PET-OMAD-S (machine-learned potential) run on LaY₄GaSe₄ in Cm finished: bulk modulus = 71 GPa
r2SCAN+SOC run on LuCuSn in P6₃mc, electrons (remark: The undoped crystal's own electrons and holes change the coefficient by 10 μV/K or more up to 10²¹ per cm³ at 300 K, up to 10²¹ at 600 K and up to 10²¹ at 900 K, and the second set's often at heavier doping and lower temperature too. Those values hang on the overlap, and on giving electrons and holes the same relaxation time. r2SCAN can close a real gap. HSE06 gives these bands no gap) finished: highest power factor over relaxation time (300 K) = 1.6 ×10¹⁰ W/(m K² s), highest power factor over relaxation time (600 K) = 6.3 ×10¹⁰ W/(m K² s), highest power factor over relaxation time (900 K) = 13 ×10¹⁰ W/(m K² s)
BEEF-vdW run on Cd2Mg3S3Se2 in Imm2, +1.6% biaxial strain in the (010) plane, other dimensions held finished: electron effective mass = 0.20 electron masses
r2SCAN with HSE06 band edges run on Ca₄(CN₂)N₂ in Pnma, Hᵢ center, at the defect's most favorable μ limit finished: formation energy with Fermi level in mid gap = 0.38 eV